Calculations on GaCrO3 (space group C2/m) with HSEsol yield a net magnetic moment of 0.00 μB/formula unit.
With r2SCAN meta-GGA, we obtain for CrMn2Ir (space group Fm-3m) (remark: doubtful: the run may have ended in a false, metastable or unconverged electronic or spin state; another spin order may be lower) a net magnetic moment of 11.13 μB/formula unit.
With r2SCAN meta-GGA, we obtain for La2NiRh4Ge3 (space group P-4m2) a net magnetic moment of 0.00 μB/formula unit.
With r2SCAN meta-GGA, we obtain for Cs2S (space group Fm-3m) a net magnetic moment of 0.00 μB/formula unit.
Calculations on Zn2NF (space group I-42d) with r2SCAN+rVV10 yield a net magnetic moment of 0.00 μB/formula unit.
With optB86b-vdW, we obtain for Co2PdGeSi2 (space group P4/mmm) (remark: another spin order may be lower) a net magnetic moment of 1.06 μB/formula unit.
Calculations on La3MoN5 (space group I4/mcm) with r2SCAN+rVV10 yield a net magnetic moment of 0.00 μB/formula unit.
Calculations on VRu4Si3 (space group Im-3m) with r2SCAN meta-GGA (remark: the magnetic order is undecided) yield a net magnetic moment of 1.00 μB/formula unit.
Calculations on Sc2Pd5Bi3 (space group P3m1) with r2SCAN+rVV10 yield a net magnetic moment of 0.00 μB/formula unit.
Calculations on URh2As2 (space group P4/nmm) with r2SCAN meta-GGA yield a net magnetic moment of 0.59 μB/formula unit.
With r2SCAN meta-GGA, we obtain for NaLi2Be2H7 (space group I4/mmm) a net magnetic moment of 0.00 μB/formula unit.
With r2SCAN meta-GGA, we obtain for SrLu2MnF10 (space group I4/mmm) (remark: another spin order may be lower) a net magnetic moment of 5.00 μB/formula unit.